[r²SCAN+U] InV5O12 (C2/c): unit-cell volume = 895.7 Å³, number of atoms in the cell = 72
[r2SCAN meta-GGA] V6LuS8 (P2/c, monoclinic): unit cell volume (Z = 2) = 518.1 Å³
[DFT (PBEsol)] Zr3ZnC2 (P63/mmc, hexagonal): volume of the conventional unit cell = 183.7 Å³, number of atoms in the cell = 12, volume per atom = 15.31 Å³
[DFT (PBE)] CaCu2Ge2 (I4/mmm): conventional cell volume = 177.5 Å³, number of atoms in the cell = 10
[DFT (PBEsol)] ZnLaAs (P63/mmc, hexagonal): unit cell volume = 130.0 Å³, number of atoms in the cell = 6
[DFT (PBEsol)] Ta2IrAl3 (P63/mmc): conventional cell volume (12 atoms) = 181.6 Å³
[HSE06 hybrid DFT] Mg2PtAg (P4/mmm): unit cell volume (4 atoms) = 67.89 Å³
[r2SCAN meta-GGA] FeMoV2 (F-43m, cubic) (remark: doubtful): volume of the unit cell = 216.5 Å³, number of formula units Z = 4